[r²SCAN] Ca3Pd7Bi4 (space group C2/m): cell volume = 610.1 Å³, number of atoms in the cell = 28